Calculated properties

At the r²SCAN+U level, the (10-14) face of CoCO3 (cobalt carbonate) in #167 (O-terminated, with CoCO beneath, from the bulk band edges) shows a surface ionization potential of 6.9 eV.